HoMnPS (P4/nmm, No. 129) | r2SCAN+rVV10 (remark: 4f moments left out) | magnetization M 0.0 μB per atom
Al3Ge2IrSc3 (P-62m, No. 189) | DFT (r2SCAN) | magnetization M 0.0 μB per atom
CuFePt2 (Pmmm, No. 47) | DFT (r2SCAN) | magnetization M 1.0 μB per atom
As2CrCuSr (I-4m2, No. 119) | WC | magnetization M 0.6 μB per atom
CrMg5Ni2O8 (P4/mmm, No. 123) | DFT (PBEsol) | magnetization M 0.4 μB per atom
thiospinel CuS4Ti2 | DFT (r2SCAN) | magnetization M 0.1 μB per atom
B2Fe2Pt (P4/mbm, No. 127), on the lattice of Fe2NiB2 | hybrid DFT (HSE06) | magnetization M 1.0 μB per atom
AlGeMo (Fdd2, No. 43) | DFT (r2SCAN) | magnetization M 0.0 μB per atom